Simulation summary

Task: estimate the r2SCAN result for K2NiH5 in P4/mmm, no. 123.
Answer: enthalpy of formation -0.27 eV/atom

Task: estimate the PBEsol+D3 result for RbCaSb in P4/nmm, no. 129.
Answer: enthalpy of formation -0.91 eV/atom

Q: What does r2SCAN give for BaCaCuGe3 in Fmmm, no. 69?
A: The enthalpy of formation is -0.58 eV/atom.

Q: What does r2SCAN give for AgAu5In2 in Pbam, no. 55?
A: The enthalpy of formation is -0.13 eV/atom.

Q: What does HSE06 give for TiGe2O6 in P312, no. 149?
A: The enthalpy of formation is -2.13 eV/atom.

Q: What does r2SCAN give for ScZrN2 in P4/nmm, no. 129?
A: The enthalpy of formation is -2.10 eV/atom.

Task: estimate the rev-vdW-DF2 result for Li2PbCl4 in C2/m.
Answer: enthalpy of formation -1.68 eV/atom

Task: estimate the r²SCAN+rVV10 result for AgInSiSe4 in I-4, no. 82.
Answer: enthalpy of formation -0.52 eV/atom

Task: estimate the r2SCAN result for TiPdPt4 in Cmmm, no. 65.
Answer: enthalpy of formation -0.63 eV/atom

Task: estimate the r2SCAN result for Y2HgO4 in C2/m.
Answer: enthalpy of formation -2.90 eV/atom

Q: What does MS1 give for Cd5Hg3S8 in P3m1 (remark: doubtful: it includes the strain energy of another functional's geometry)?
A: The enthalpy of formation is -0.45 eV/atom.

Q: What does r2SCAN give for V2RhPt in Cmmm, no. 65?
A: The enthalpy of formation is -0.53 eV/atom.

Q: What does r²SCAN+U+rVV10 give for Na4MnCl6F in I-4m2, no. 119?
A: The enthalpy of formation is -1.86 eV/atom.

Task: estimate the LDA result for Zn6S3Se2Te in P-4m2.
Answer: enthalpy of formation -0.74 eV/atom

Task: estimate the r²SCAN+rVV10 result for Tl2TeI2Cl4 in I4/m, no. 87.
Answer: enthalpy of formation -0.82 eV/atom

Task: estimate the PET-OMat-S (machine-learned potential) result for Pd3Ge in P6_3/mmc, no. 194.
Answer: enthalpy of formation -0.34 eV/atom